| formula | symmetry | system | theory | remark | result |
|---|---|---|---|---|---|
| LaScMg2 | P4/mmm | - | r2SCAN | - | magnitude of e²qQ/h at the Sc site 6.88 MHz; max. NQR freq. (Sc) 1.47 MHz; electric field gradient (EFG) Vzz at magnesium nuclei -0.28 ×10²¹ V/m²; quadrupole asymmetry parameter for magnesium 0.00; magnitude of e²qQ/h at the Mg site 1.36 MHz; max. NQR freq. (Mg) 0.407 MHz |
| Co2Ge4Ho3 | C2/m | - | r2SCAN | - | Ho 5d PDOS at EF (states/eV/Ho atom) 0.53; Co 3d PDOS at EF (states/eV/Co atom) 0.75; Ge 4s PDOS at EF (states/eV/Ge atom) 0.020; Ge 4p PDOS at EF (states/eV/Ge atom) 0.19 |
| glassy SiO2-La2O3-Nb2O5-Al2O3 (molar ratio 60.1:16.8:13.3:9.8) | - | - | r2SCAN+rVV10 | a learned potential made the glass | harmonic specific heat at 500 K 0.626 J/g·K; harmonic specific heat at 600 K 0.657 J/g·K |
| In5Y6Zn | Cmmm | - | r2SCAN | - | width of the energy range where the principal components of Re ε differ in sign 0.00 eV; interband ε2 averaged over 800–2500 nm 27 |
| Hf3Ge2P | Immm | - | r2SCAN | - | nearest-neighbour Hf–P distance 2.63 Å; nearest-neighbour Hf–Ge distance 2.68 Å |
| IrSc3Si3 | Pnma | - | r2SCAN | - | electronic density of states at the Fermi level N(EF) 0.48 per eV per atom |
| B8O | Pm | - | r2SCAN | - | high-frequency edge of the phonon DOS 1176 cm-1; frequency of the uppermost LO branch as q → 0 1168 cm-1; average phonon wavenumber 740 cm-1; equivalent Debye temperature for the first phonon frequency moment 1420 K; largest gap in the vibrational density of states (VDOS) 72 cm-1; vibrational zero-point energy 137.6 meV per atom |
| Al2GaMg2 | P2/m | - | r2SCAN | doubtful: it includes the strain energy of another functional's geometry | formation energy from the elements -0.01 eV per atom |
| MgNi2O4 | I4_1/a | neutral missing O atom (V_O), O-rich | r2SCAN+U | - | change in net magnetisation 2 Bohr magnetons |
| Ag2F6Sr | P2_1/m | - | r2SCAN | - | calculated Eg 1.10 eV |
| Sn(100)/zircon-type YVO4(110) interface | - | - | r2SCAN+rVV10 | this method failed a lab check: a work of adhesion's change between two substrates | work of separation W_sep 0.400 J/m2; adhesion energy Wad (capped at twice the metal's surface energy) 0.399 J/m2; contact angle (CA) 109 deg |
| Co2MgS4 | Fd-3m | at 300 K | r2SCAN | - | cubic anharmonic force as a percentage of the harmonic force at classical thermal displacements 14; Γ_4ph as a percentage of Γ_total for heat-carrying phonons 4; percentage of lattice thermal conductivity from wave-like tunnelling 2 |
| Se3TeZn4 | P-43m | - | r2SCAN+rVV10 | - | pressure shift rate of the highest-frequency vibrational mode 6.8 cm-1/GPa; γi of the highest-frequency mode 2.09; min. Grüneisen γ (modes ≥ 50 cm-1) -1.4; incompressibility 63 GPa |
| CsCoUS3 | Cmcm | - | HSE06 | - | calculated minimum direct band gap 1.81 eV |
| AsCoFe | P-62m | - | r2SCAN | - | rms vibrational amplitude of iron along a single axis at T = 0 K 0.046 Å; rms vibrational amplitude of cobalt along a single axis at T = 0 K 0.040 Å; rms vibrational amplitude of arsenic along a single axis at T = 0 K 0.037 Å |
| CrPt4V | Pmmm | - | PBEsol | - | N(E) within ~0.4 eV of EF 0.813 states/eV per atom; spin polarization around the Fermi energy 9.70 %; largest atomic spin magnetic moment 0.878 Bohr magnetons |
| CoPS3 | C2/m | - | LAK | in its own antiferromagnetic order | total magnetic moment per atom 0.00 μ_B/atom |
| F4H2Sn | Cc | - | r2SCAN+rVV10 | - | electric field gradient (EFG) Vzz at tin nuclei -23.2 ×10²¹ V/m²; quadrupole asymmetry parameter for tin 0.37 |
| Br4IMn | C2/c | - | HSE06 | - | calculated energy gap for one spin direction 2.26 eV |
| Ti10AuSn6 | P-31m | - | r2SCAN | - | Ti 3d electron count per atom (filled states) 3.0; occupied Ti 3d band center relative to the Fermi level -1.41 eV; Au 5d electron count per atom (filled states) 9.5; occupied Au 5d band center relative to the Fermi level -5.40 eV; Sn 5s electron count per atom (filled states) 1.4; occupied Sn 5s band center relative to the Fermi level -7.99 eV |
| Ge6Ir4Mn | I-42m | - | PBEsol | not the ground state | frequency of the lowest Γ-point optical mode (negative values denote imaginary frequencies) 92.98 cm-1 |
| AsZr2 | I4/mmm | - | r2SCAN | - | ρλ product along the least favorable axis 25.3 ×10⁻¹⁶ Ω m² |
| Co3Ga16Gd4 | P4/mmm | - | r2SCAN | - | d(log moment)/d(log volume) 0.10; bulk modulus under hydrostatic loading 94.4 GPa |
| BiLa2O2PPd2 | P4mm | - | PBEsol | without LO-TO splitting | top zone-centre optical mode 381 cm-1 |